orthorhombic BaGa2Se4 in Cccm, orthorhombic | DFT (PBE) | cell volume V (Z = 4) 843.4 Å³ | volume per atom 30.12 Å³
trigonal GaLiSSe in P3m1, trigonal | PBE+D3(BJ) | cell volume V (Z = 2) 167.2 Å³
tetragonal AgAs2Dy in P4/nmm, tetragonal | r2SCAN meta-GGA | cell volume V (Z = 2) 162.7 Å³
orthorhombic C3Si5 in Amm2, orthorhombic | PET-MAD-S 1.6 (machine-learned potential) (remark: doubtful: it relaxed to a cell whose proportions differ from the given one's by over 8%) | cell volume V (16 atoms) 200.1 Å³
orthorhombic InO7Pt2Y in Imma, orthorhombic | r2SCAN meta-GGA | cell volume V 514.4 Å³ | number of atoms in the cell 44
trigonal HgS2Sn in P-3m1, trigonal | HSE06 hybrid DFT (remark: doubtful: it relaxed to a cell whose proportions differ from the given one's by over 8%) | cell volume V 115.6 Å³ | number of formula units Z 1
monoclinic Au3P3V2 in C2/m, monoclinic | r2SCAN+rVV10 | cell volume V (160 atoms) 2411 Å³
monoclinic AlInSSe in Pm, monoclinic | rev-vdW-DF2 | cell volume V (8 atoms) 208.3 Å³
orthorhombic CN2NbTa2 in Amm2, orthorhombic | PET-OMAD-S (machine-learned potential) | cell volume V 137.7 Å³ | number of atoms in the cell 12
Ti2Pd3Au4 in C2/m | PET-MAD-S 1.6 (machine-learned potential) | cell volume V 287.9 Å³ | number of formula units Z 2 | volume per atom 15.99 Å³
hexagonal Au2Ga2HfZr in P-6m2, hexagonal | r2SCAN meta-GGA | cell volume V (6 atoms) 109.7 Å³
monoclinic CdI4Mg in P2/m, monoclinic | HSE06+D3 | cell volume V 218.8 Å³ | number of formula units Z 1